Calculations on CuTiO2(SeO3) [P-1, #2] with r2SCAN+rVV10 yield a unit cell volume of 201.6 Å³ and a number of formula units Z of 2. Calculations on Zn4CdS3Se2 [I4mm, #107] with DFT (PBEsol) yield a unit-cell volume of 377.3 Å³ and a number of formula units Z of 2. Calculations on Nd2CoMnO6 [C2/m] with r2SCAN+U yield a unit cell volume (20 atoms) of 230.0 Å³. Calculations on SmScO3 [Pnma] with B3LYP yield a unit cell volume of 259.6 Å³ and a number of formula units Z of 4. Calculations on RbCdBr3 [Pm-3m, #221] with AM05 yield a unit cell volume (Z = 1) of 169.4 Å³ and a volume per atom of 33.87 Å³. Calculations on RhSnS [P2_1/c, #14] with r2SCAN meta-GGA yield a unit cell volume of 225.1 Å³, a number of atoms in the cell of 12 and a volume per atom of 18.76 Å³. With r2SCAN meta-GGA, we obtain for MnFeAl [P4/nmm, #129] a volume of the conventional unit cell of 80.34 Å³, a number of atoms in the cell of 6 and a volume per atom of 13.39 Å³. With PET-OMat-S (machine-learned potential), we obtain for LaYCu2Ni2 [P-3m1, #164] a conventional cell volume of 113.1 Å³, a number of formula units Z of 1 and a volume per atom of 18.85 Å³.